HSEsol run on Rh₃CoSi₈ (space group Pm3̄m) (remark: doubtful: it includes the strain energy of another functional's geometry) finished: energy of mixing from CoSi2 and RhSi2 in the Fm-3m structure = -7.135 meV/atom